Calculated properties

KLaGeS4 [P21] by r²SCAN+rVV10 → hole mass (along b) 0.29 m_e, hole mass (at 3° from a) 3.8 m_e, hole mass (at 3° from the normal to the ab plane) 27 m_e
SrCuScS3 [C2/m] by r²SCAN → hole mass (along b) 0.39 m_e, hole mass (at 3° from c) 1.2 m_e, hole mass (at 3° from the normal to the bc plane) 9.0 m_e
MgCdS2 [P-4m2] by r²SCAN → hole mass (in the ab plane) 0.98 m_e, hole mass (along c) 3.7 m_e
Li2Pb3Br8 [C2/m] by r²SCAN+rVV10 → hole mass (at 9° from [10−1]) 0.65 m_e, hole mass (along b) 2.5 m_e, hole mass (at 26° from [101]) 2.6 m_e